HgGeSe (P2_1/m, #11); r2SCAN+rVV10 (remark: metallic, and in good metals electrons carry most of the heat); Pugh's ratio B/G: 2.63; longitudinal sound velocity: 2.35 km/s; transverse wave speed c_T: 1.18 km/s; average elastic wave velocity v_m: 1.33 km/s; θ_Debye: 136 K; lower limit of lattice thermal conductivity: 0.31 W m⁻¹ K⁻¹
YOS (Cmce, #64); DFT (r2SCAN); Pugh's ratio B/G: 2.03; longitudinal sound velocity: 6.30 km/s; transverse wave speed c_T: 3.44 km/s; average elastic wave velocity v_m: 3.83 km/s; θ_Debye: 447 K; lower limit of lattice thermal conductivity: 1.1 W m⁻¹ K⁻¹
CuRh4Ti3 (P4/mmm, #123); DFT (r2SCAN) (remark: metallic, and in good metals electrons carry most of the heat); Pugh's ratio B/G: 4.56; longitudinal sound velocity: 5.44 km/s; transverse wave speed c_T: 2.24 km/s; average elastic wave velocity v_m: 2.54 km/s; θ_Debye: 312 K; lower limit of lattice thermal conductivity: 0.94 W m⁻¹ K⁻¹
La2Mg3Pt2Al (Cm); DFT (r2SCAN) (remark: metallic, and in good metals electrons carry most of the heat); Pugh's ratio B/G: 2.11; longitudinal sound velocity: 4.00 km/s; transverse wave speed c_T: 2.15 km/s; average elastic wave velocity v_m: 2.40 km/s; θ_Debye: 253 K; lower limit of lattice thermal conductivity: 0.58 W m⁻¹ K⁻¹
C14 Be2Fe (P6_3/mmc, #194); DFT (r2SCAN) (remark: metallic, and in good metals electrons carry most of the heat); Pugh's ratio B/G: 0.98; longitudinal sound velocity: 8.75 km/s; transverse wave speed c_T: 5.75 km/s; average elastic wave velocity v_m: 6.30 km/s; θ_Debye: 914 K; lower limit of lattice thermal conductivity: 2.7 W m⁻¹ K⁻¹
Sc6AgC3 (P21/m); DFT (r2SCAN) (remark: metallic, and in good metals electrons carry most of the heat); Pugh's ratio B/G: 2.38; longitudinal sound velocity: 6.17 km/s; transverse wave speed c_T: 3.20 km/s; average elastic wave velocity v_m: 3.58 km/s; θ_Debye: 415 K; lower limit of lattice thermal conductivity: 1.1 W m⁻¹ K⁻¹
HgSr2O2Br2 (C2/m, #12); DFT (r2SCAN); Pugh's ratio B/G: 2.87; longitudinal sound velocity: 3.36 km/s; transverse wave speed c_T: 1.64 km/s; average elastic wave velocity v_m: 1.84 km/s; θ_Debye: 191 K; lower limit of lattice thermal conductivity: 0.45 W m⁻¹ K⁻¹
Ag2Ba3Te4 (C2/m, #12); r2SCAN+rVV10; Pugh's ratio B/G: 2.04; longitudinal sound velocity: 3.10 km/s; transverse wave speed c_T: 1.69 km/s; average elastic wave velocity v_m: 1.89 km/s; θ_Debye: 172 K; lower limit of lattice thermal conductivity: 0.34 W m⁻¹ K⁻¹
Sr2IrAuIn4 (Amm2); DFT (r2SCAN) (remark: metallic, and in good metals electrons carry most of the heat); Pugh's ratio B/G: 1.99; longitudinal sound velocity: 3.29 km/s; transverse wave speed c_T: 1.81 km/s; average elastic wave velocity v_m: 2.02 km/s; θ_Debye: 205 K; lower limit of lattice thermal conductivity: 0.45 W m⁻¹ K⁻¹
Ca5Zn2Bi (I4/mcm); DFT (r2SCAN) (remark: metallic, and in good metals electrons carry most of the heat); Pugh's ratio B/G: 2.16; longitudinal sound velocity: 3.69 km/s; transverse wave speed c_T: 1.97 km/s; average elastic wave velocity v_m: 2.21 km/s; θ_Debye: 211 K; lower limit of lattice thermal conductivity: 0.44 W m⁻¹ K⁻¹
AsTeSe4 (C2/m, #12); r2SCAN+rVV10 (remark: metallic, and in good metals electrons carry most of the heat); Pugh's ratio B/G: 2.57; longitudinal sound velocity: 3.12 km/s; transverse wave speed c_T: 1.58 km/s; average elastic wave velocity v_m: 1.77 km/s; θ_Debye: 180 K; lower limit of lattice thermal conductivity: 0.41 W m⁻¹ K⁻¹
BiSnHf (P4/nmm, #129); r2SCAN+rVV10 (remark: metallic, and in good metals electrons carry most of the heat); Pugh's ratio B/G: 1.66; longitudinal sound velocity: 3.80 km/s; transverse wave speed c_T: 2.20 km/s; average elastic wave velocity v_m: 2.44 km/s; θ_Debye: 250 K; lower limit of lattice thermal conductivity: 0.54 W m⁻¹ K⁻¹
MoFeB2 (Amm2); DFT (r2SCAN) (remark: metallic, and in good metals electrons carry most of the heat); Pugh's ratio B/G: 1.57; longitudinal sound velocity: 8.08 km/s; transverse wave speed c_T: 4.74 km/s; average elastic wave velocity v_m: 5.26 km/s; θ_Debye: 742 K; lower limit of lattice thermal conductivity: 2.2 W m⁻¹ K⁻¹
AlScBa2Se5 (Cmc2_1, #36); r2SCAN+rVV10; Pugh's ratio B/G: 1.89; longitudinal sound velocity: 3.87 km/s; transverse wave speed c_T: 2.15 km/s; average elastic wave velocity v_m: 2.40 km/s; θ_Debye: 235 K; lower limit of lattice thermal conductivity: 0.49 W m⁻¹ K⁻¹
Ga4Pd4Ba (I4/m, #87); DFT (r2SCAN) (remark: metallic, and in good metals electrons carry most of the heat); Pugh's ratio B/G: 3.98; longitudinal sound velocity: 4.01 km/s; transverse wave speed c_T: 1.74 km/s; average elastic wave velocity v_m: 1.96 km/s; θ_Debye: 217 K; lower limit of lattice thermal conductivity: 0.57 W m⁻¹ K⁻¹
RuLa2LiO6 (P2_1/c, #14); DFT (r2SCAN); Pugh's ratio B/G: 1.78; longitudinal sound velocity: 5.32 km/s; transverse wave speed c_T: 3.01 km/s; average elastic wave velocity v_m: 3.35 km/s; θ_Debye: 433 K; lower limit of lattice thermal conductivity: 1.2 W m⁻¹ K⁻¹